TiW3 (P4/mmm), (110) face, terminated by 2 W, with TiW beneath by r2SCAN → work function 4.18 eV